PBE0 run on LiScTi2O6 (space group R-3) finished: unit cell volume (hexagonal axes, 30 atoms) = 348.9 Å³
DFT-PBEsol run on ZrWTi2 (space group Fm-3m, No. 225) finished: cell volume V (Z = 4) = 272.6 Å³
DFT-PBE run on aluminum metaborate (space group C2, No. 5) finished: volume of the conventional unit cell = 784.8 Å³, number of formula units Z = 4
DFT-r2SCAN run on ScTe2 (space group C2/m) finished: unit cell volume (Z = 4) = 372.6 Å³, volume per atom = 31.05 Å³
PET-OMat-S (machine-learned potential) run on Cu2InAlS2Se2 (space group C2, No. 5) finished: unit cell volume = 349.6 Å³, number of atoms in the cell = 16
DFT-PBEsol run on NiRh7Pd2 (space group C2, No. 5) finished: cell volume V (20 atoms) = 268.8 Å³
RPBE+D3 run on KLiH2S2 (space group P-4m2) finished: volume of the conventional unit cell = 123.1 Å³, number of atoms in the cell = 6
DFT-r2SCAN run on Lu17Al15O48 (space group R-3, No. 148) finished: unit cell volume (hexagonal axes) = 2736 Å³, number of atoms in the cell = 240
PBE+U run on MnCo2Cr2O8 (space group C2/m, No. 12) finished: cell volume = 277.7 Å³, number of atoms in the cell = 26
DFT-r2SCAN run on HfNbNO3 (space group P21) finished: cell volume (12 atoms) = 133.6 Å³
optB86b-vdW run on trimanganese silicide (space group Fm-3m, No. 225) finished: cell volume V = 174.4 Å³, number of formula units Z = 4
PET-OMat-S (machine-learned potential) run on Ca3NiReSe7 (space group I4mm, No. 107) finished: cell volume (Z = 2) = 585.8 Å³